{"formula": "AsSbSc₂", "sg": "P6₃/mmc", "xc": "MACE-MPA-0 (machine-learned potential)", "ΔHf [eV per atom]": -1.15}